First-principles data

| formula | space group | theory | remark | result |
|---|---|---|---|---|
| PbCdTe₂ | P3m1 | LDA | - | volume of the unit cell 153.6 Å³; number of formula units Z 1 |
| SnZrPb₂O₆ | P4mm | PBE | - | unit cell volume 145.9 Å³; number of atoms in the cell 10 |
| cubic perovskite potassium lead tribromide | Pm3̄m | PBEsol | - | unit cell volume (5 atoms) 201.1 Å³ |
| TiHf₂O₆ | P4₂/mnm | r²SCAN+U | - | conventional cell volume (18 atoms) 212.9 Å³ |
| HgCdSb₄S₈ | C2/m | BEEF-vdW | - | cell volume 746.4 Å³; number of atoms in the cell 28 |
| PdSr₃Ba | Pm3̄m | LDA | doubtful: the cell isn't fully relaxed | cell volume (Z = 1) 189.4 Å³ |
| Zn₂Mg₃S₂SeTe₂ | Cm | PBEsol | - | volume of the unit cell 506.5 Å³; number of formula units Z 2 |
| V₂AsPO₈ | I4̄ | PBEsol | - | unit cell volume (48 atoms) 843.2 Å³; volume per atom 17.57 Å³ |
| BaSrCa2Zn | P4/mmm | rMS-RPBEl | - | unit cell volume 237.6 Å³; number of atoms in the cell 5 |
| Sc₂CdO₄ | P4̄2m | PBEsol | - | volume of the conventional unit cell (Z = 1) 114.5 Å³ |
| W₂N (ditungsten nitride) | P4₂/mnm | PBE | - | volume of the unit cell (Z = 2) 75.33 Å³ |
| Gd₂NaF₇ | C2 | PBE | - | conventional cell volume 547.2 Å³; number of atoms in the cell 40; volume per atom 13.68 Å³ |
| YCu3Ge2 | Cmcm | r²SCAN | - | unit cell volume 380.9 Å³; number of formula units Z 4 |
| CoLiNa₂F₆ | I4/m | r²SCAN+U | - | unit-cell volume 210.4 Å³; number of formula units Z 2; volume per atom 10.52 Å³ |
| ZnCd₄S₃Te₂ | Cm | MACE-MPA-0 (machine-learned potential) | - | unit cell volume (20 atoms) 574.2 Å³ |
| Sb₂Ge₃O₉ | P6₃/m | LDA | - | conventional cell volume (Z = 2) 395.3 Å³ |